Crystal, Symmetry, Functional, Result
Ti5Ta, P-62m, DFT (r2SCAN), density of states within about 0.2 eV of the Fermi energy 1.320 states/eV per atom
NiFeGaO4, P4_122, r2SCAN+U, bulk modulus B 205 GPa